Crystal  Symmetry  Functional  E$_{form}$ [eV atom⁻¹]
YIrSb  No. 62  r²SCAN  -1.01